Simulation summary

We ran r²SCAN on the strontium copper iridium oxide Sr3CuIrO6 (C2/c, monoclinic) and found that its n-type DOS effective mass is 11 m0, its effective density of states in the conduction band at room temperature is 9.8e+20 cm^-3, its E(next same-spin CB) − E(lowest CB) is 0.31 eV, its effective mass of a hole (m*_h) is 4.2 m0, its effective hole mass for density of states calculations is 5.4 m0 and its N_v at room temperature is 3.2e+20 cm^-3.
When C9H6N12S4Zn4 (R3m) is calculated with r2SCAN+rVV10, the n-type DOS effective mass is 3.9 m0, the effective density of states in the conduction band at room temperature is 2e+20 cm^-3, the ΔE to next CB is 0.00 eV, the effective mass of a hole (m*_h) is 4.9 m0, the effective hole mass for density of states calculations is 4.1 m0 and the N_v at room temperature is 2.1e+20 cm^-3.